{"formula": "SnSi3C4", "sg": "P-43m, cubic", "xc": "LDA", "unit cell volume [Å³]": 91.21, "number of atoms in the cell": 8, "volume per atom [Å³]": 11.40}